Computed values

LiAuS (Cmcm) / r2SCAN / conventional cell volume: 267.4 Å³ / number of atoms in the cell: 12
SbIn (C2/m) / r2SCAN / volume of the conventional unit cell: 108.9 Å³ / number of atoms in the cell: 4
PbPd₆Bi (P4/mmm) / rMS-RPBEl / unit cell volume: 135.4 Å³ / number of formula units Z: 1
B₅N₂SbPAs (Cm) / SevenNet-l3i5 (machine-learned potential) (remark: doubtful: it relaxed to a cell whose proportions differ from the given one's by over 8%) / cell volume (20 atoms): 210.2 Å³